Formula, Symmetry, Case, Functional, Remark, Result
Ba3Mg4Ag4, No. 71, -, r²SCAN, -, electronic DOS at the Fermi energy 0.55 per eV per atom
RbCdIrI3BrCl2, No. 1, -, r²SCAN, -, mean atomic volume 36.1 A^3/atom
Ba2LaInO5, No. 36, electron transport, HSE06 with spin–orbit coupling, -, "S (900 K, doping 1e+18 cm⁻³) -524 μV K⁻¹; S (900 K, doping 1e+19 cm⁻³) -328 μV K⁻¹; S (900 K, doping 1e+20 cm⁻³) -148 μV K⁻¹"
CaInMoF6, P-31c, -, HSE06, -, calculated VBM–CBM gap 4.00 eV
C20H28Cu3N4O16, No. 2, -, r2SCAN+rVV10, -, nearest-neighbour H–O distance 0.96 angstrom; nearest-neighbour N–H distance 1.02 angstrom; nearest-neighbour H–C distance 1.08 angstrom; nearest-neighbour C–O distance 1.24 angstrom; nearest-neighbour N–C distance 1.34 angstrom; nearest-neighbour Cu–O distance 1.96 angstrom
Rh4PtGa, Cmmm, -, r²SCAN, -, Ga 4p orbital occupancy per atom 2.2; occupied Ga 4p band center relative to the Fermi level -4.34 eV
YbPdPb, P-62m, "(11-20) surface, ending in Pb over 2 Yb", r²SCAN, -, work function φ 3.29 eV
ScZrTi2N4, No. 10, -, r²SCAN, "metallic, and in good metals electrons carry most of the heat", ratio of bulk to shear moduli (K/G) 1.46; vl 9.41 km s⁻¹; transverse elastic wave velocity vt 5.63 km s⁻¹; Debye-averaged speed of sound 6.23 km s⁻¹; Debye temp. 846 K; amorphous limit of the lattice thermal conductivity 2.4 W/mK
SrAg2F6, No. 11, -, r²SCAN, -, C11 72.0 GPa; C12 32.0 GPa; C13 25.1 GPa; C22 79.9 GPa; C23 26.2 GPa; C33 71.6 GPa
Ni4Au2Sn7, No. 12, Sn-119 Moessbauer spectrometry, r²SCAN, -, mean isomer shift δ with respect to CaSnO3 or SnO2 1.89 mm/s
Pd2Ag3Au, No. 65, -, r²SCAN, -, unscreened Drude plasma energy 6.27 eV; minimum Drude plasma frequency over polarization directions 5.50 eV; LSPR quality factor −ε′/ε″ (λ = 633 nm) 0.44; solar absorptance of an opaque sample 34 %; visible light transmission (VLT) through a 10 nm film 32 %; width of the hyperbolic frequency range 0.00 eV
Y2Ni2Sn, No. 127, -, r²SCAN, -, modulus of elasticity in shear 37.3 GPa; elastic modulus 98.4 GPa; Poisson ratio 0.32; density 6.95 g cm⁻³; inverse volume compressibility 91.5 GPa; Ranganathan–Ostoja-Starzewski anisotropy index 0.43